Computed values

MoP (space group P-6m2, No. 187) / DFT (r2SCAN) / volume of the unit cell (Z = 1): 28.84 Å³ / volume per atom: 14.42 Å³
Tl6SI4 (space group P4/mnc) / LAK / volume of the unit cell (Z = 2): 923.1 Å³ / volume per atom: 41.96 Å³
AcBLi2S4 (space group I-42m, No. 121) / DFT (r2SCAN) / volume of the unit cell: 303.7 Å³ / number of atoms in the cell: 16
PdTi austenite / EAM (force field) / volume of the unit cell (2 atoms): 33.53 Å³
NbNiSi (space group P4/nmm, No. 129) / DFT-PBE / volume of the unit cell (Z = 2): 92.93 Å³
Au6InSn (space group Pmmm, No. 47) / DFT-PBEsol / volume of the unit cell: 149.9 Å³ / number of atoms in the cell: 8 / volume per atom: 18.73 Å³
S3Sn2Te (space group Ima2, No. 46) / DFT-PBE / volume of the unit cell: 645.0 Å³ / number of atoms in the cell: 24
Co3Al3Si4 (space group Im-3m) / DFT (r2SCAN) / volume of the unit cell (40 atoms): 519.2 Å³
Sc2In2AlN5 (space group Imm2) / DFT-PBE / volume of the unit cell: 232.1 Å³ / number of atoms in the cell: 20
BaNa2Sn (space group Pmmn, No. 59) / DFT (r2SCAN) / volume of the unit cell: 288.4 Å³ / number of atoms in the cell: 8
(BIBr2)(BI3) (space group Pm) / r2SCAN+rVV10 / volume of the unit cell: 287.9 Å³ / number of formula units Z: 1 / volume per atom: 35.99 Å³
AlCu (space group P4/mmm) / EAM (force field) / volume of the unit cell: 86.56 Å³ / number of formula units Z: 3
pyrite-type PtSb2 / rev-vdW-DF2 / volume of the unit cell: 286.5 Å³ / number of formula units Z: 4
Bi3HfSr (space group Pbcm, No. 57) / r2SCAN+rVV10 / volume of the unit cell (Z = 4): 626.2 Å³ / volume per atom: 31.31 Å³
Sr4As2BrI (space group R-3m) / DFT (r2SCAN) / volume of the unit cell (hexagonal axes): 832.5 Å³ / number of formula units Z: 3
AlGa3O4F4 (space group P-6m2) / vdW-DF2 / volume of the unit cell: 147.0 Å³ / number of atoms in the cell: 12
Y3Ga3Si2 (space group Cmcm) / DFT (r2SCAN) / volume of the unit cell (Z = 4): 666.6 Å³ / volume per atom: 20.83 Å³
La2Mg2Pt3 (space group R-3m, No. 166) / DFT (r2SCAN) / volume of the unit cell (hexagonal axes, 21 atoms): 479.4 Å³
Al2Cu4HfZn (space group P4/mmm, No. 123) / DFT (LDA) / volume of the unit cell (Z = 1): 106.2 Å³
Nb6PtTi2 (space group C2/m, No. 12) / DFT (r2SCAN) / volume of the unit cell: 310.9 Å³ / number of formula units Z: 2
AuSbSn (space group P2_13, No. 198) / DFT (r2SCAN) / volume of the unit cell (12 atoms): 299.1 Å³
Li3TlTiSe4 (space group P-43m) / r2SCAN+rVV10 / volume of the unit cell: 252.1 Å³ / number of atoms in the cell: 9 / volume per atom: 28.01 Å³
Ru2TaTi (space group Pmma, No. 51) / DFT-PBEsol / volume of the unit cell: 118.3 Å³ / number of formula units Z: 2 / volume per atom: 14.78 Å³
CoH5LiRb (space group Pmmm, No. 47) / DFT (r2SCAN) / volume of the unit cell: 103.4 Å³ / number of formula units Z: 1